Computed values

r2SCAN with HSE06 band edges predicts that a Hg-on-S antisite defect (Hg_{S}) in ordered Mg₀.₇₅Hg₀.₂₅S [No. 31] (site 2a at 0 0.84 0.11, in the growth that favours it most) (remark: further charges may be stable) has a formation energy (EF = Eg/2) of 2.53 eV.
r2SCAN predicts that InPdLu [No. 189] has a first-neighbor distance r(Pd–In) of 2.74 angstrom and a first-neighbor distance r(Lu–Pd) of 2.96 angstrom.
strained cells' stresses (r2SCAN) gives Ag2BeGeO4 [I-4] a longitudinal elastic stiffness given to AMSET of 173 GPa.
HSE06 gives C15H13NO4 [P-1] a computed lowest direct bandgap of 3.52 eV and a computed Eg (with SOC) of 3.51 eV.
r2SCAN gives ordered Hf₁.₅Zr₂.₅N [No. 72] a single-crystal elastic constant C44 of 32.6 GPa, a single-crystal elastic constant C55 of 73.0 GPa and a single-crystal elastic constant C66 of 81.2 GPa.
G0W0 from r2SCAN, with the vacuum from r2SCAN predicts that a (21-34)-oriented surface of ScHo₃O₆ [No. 148] (remark: 4f levels left out) has a depth of the G0W0 quasiparticle conduction band edge below the vacuum level of 0.17 eV and an ionisation energy of the most stable surface (G₀W₀) of 6.89 eV.
r2SCAN gives Bi₃NiMn₄ [No. 10] a largest local moment of 3.86 Bohr magnetons, a saturation magnetisation μ_0M_s of 1.00 T, an absolute spin polarisation at the Fermi level of 15 % and a min(E_non-FM) − EFM of 4 meV per magnetic atom.
PET-OMat-S (machine-learned potential) predicts that Ni₂FeTi [No. 139] has a G_VRH of 70.56 GPa, a modulus of elasticity (Hill average) of 184.2 GPa, a stiffness matrix element C11 of 199.8 GPa, a stiffness matrix element C12 of 139.7 GPa, a stiffness matrix element C13 of 124.2 GPa and a stiffness matrix element C33 of 249.3 GPa.
r2SCAN gives ordered W₀.₂Mo₀.₈ [No. 87] an unscreened Drude plasma energy of 7.99 eV, an energy of the lowest plasmon mode of 10.98 eV, a fraction of incident sunlight absorbed by an opaque specimen of 35 %, a luminous transmittance of a 10 nm thick film of 14 %, a width of the hyperbolic frequency range of 0.00 eV and a ⟨ε2^inter⟩ (800–2500 nm) of 20.
r2SCAN gives Pd₅V₃ [No. 65] a largest on-site spin moment (sphere-integrated) of 2.03 Bohr magnetons.
r2SCAN+rVV10 gives C₂₄H₃₀N₄O₆P₂ [No. 2] a single-crystal elastic constant C11 of 20.2 GPa, a single-crystal elastic constant C12 of 16.8 GPa, a single-crystal elastic constant C13 of 18.4 GPa, a single-crystal elastic constant C22 of 36.1 GPa, a single-crystal elastic constant C23 of 14.7 GPa and a single-crystal elastic constant C33 of 30.4 GPa.
HSE06+D3 predicts that diamond-cubic Ge [Fd-3m] has an ε∞ of 14.8. Experiment gives it an electronic permittivity of 15.8.